Sc2FeAl4Ga2 (space group I4/mmm, No. 139) / revTPSS / conventional cell volume 305.0 Å³ / number of atoms in the cell 18
CdCu8 (space group I4/mmm, No. 139) / HSE06 / conventional cell volume (18 atoms) 232.6 Å³ / volume per atom 12.92 Å³
Fe5Ni4 (space group I4/mmm, No. 139) / r2SCAN / conventional cell volume 203.0 Å³ / number of atoms in the cell 18 / volume per atom 11.28 Å³
ScN (scandium mononitride) (space group P-6m2, No. 187) / LDA / conventional cell volume 22.30 Å³ / number of atoms in the cell 2
CsAgPo (space group P4/nmm) / PET-MAD-S 1.6 (machine-learned potential) / conventional cell volume (6 atoms) 228.0 Å³ / volume per atom 37.99 Å³
Ga4PN3 (space group P63mc) / r2SCAN / conventional cell volume 213.0 Å³ / number of atoms in the cell 16
Rb2LiGaF6 (space group Fm-3m) / r2SCAN / conventional cell volume (40 atoms) 543.6 Å³ / volume per atom 13.59 Å³
CaHgSe2 (space group R-3m, No. 166) / PBEsol / conventional cell volume (hexagonal axes) 293.3 Å³ / number of atoms in the cell 12 / volume per atom 24.44 Å³
In3Ga2P2As3 (space group C2, No. 5) / MACE-MPA-0 (machine-learned potential) / conventional cell volume 520.5 Å³ / number of atoms in the cell 20
Cu3Ga (space group Pm-3m, No. 221) / PBEsol / conventional cell volume (Z = 1) 48.05 Å³
Pd2Se3S (space group P21) / r2SCAN+rVV10 / conventional cell volume 254.6 Å³ / number of formula units Z 2 / volume per atom 21.22 Å³
Ba2UMnS4O2 (space group I4/mmm, No. 139) / PET-OMat-S (machine-learned potential) / conventional cell volume 458.4 Å³ / number of formula units Z 2